Calculated properties

| Formula | Symmetry | Case | Method | Result |
|---|---|---|---|---|
| Bi2Si2O7 | C2/m | at 12 GPa | r²SCAN | wavenumber of the lowest-lying optical phonon at the Brillouin zone centre (negative if imaginary) 70.17 cm⁻¹; mean clamped-ion dielectric constant 4.197; mean long-wavelength refractive index 2.049 |
| ordered Rb0.5Na0.5HCl2 | I422 | - | PBEsol+D3(BJ) | wavenumber of the lowest-lying optical phonon at the Brillouin zone centre (negative if imaginary) -38.05 cm⁻¹ |
| NbNi2Al5 | I4/mmm | - | HSE06 | wavenumber of the lowest-lying optical phonon at the Brillouin zone centre (negative if imaginary) 149.5 cm⁻¹ |
| MgSrBaAs2 | Cmc21 | at 0.5 GPa | r²SCAN | wavenumber of the lowest-lying optical phonon at the Brillouin zone centre (negative if imaginary) 63.96 cm⁻¹; mean clamped-ion dielectric constant 7.746; mean long-wavelength refractive index 2.783 |
| YZrSb | P4/nmm | - | PBEsol | wavenumber of the lowest-lying optical phonon at the Brillouin zone centre (negative if imaginary) 88.61 cm⁻¹ |
| WRu2Ni | P4/mmm | on the lattice of NbRu2Ni | MACE-MPA-0 (machine-learned potential) | wavenumber of the lowest-lying optical phonon at the Brillouin zone centre (negative if imaginary) 91.14 cm⁻¹ |
| In2TeS4 | C2/m | -2.25% biaxial strain in the (001) plane, other dimensions held | MACE-MPA-0+D3(BJ) (machine-learned potential) | wavenumber of the lowest-lying optical phonon at the Brillouin zone centre (negative if imaginary) 39.94 cm⁻¹ |
| VWGe2Si2 | Cm | - | PBEsol | wavenumber of the lowest-lying optical phonon at the Brillouin zone centre (negative if imaginary) 162.5 cm⁻¹; λ 0.210; average distance an electron travels between collisions at 300 K 10.43 nm |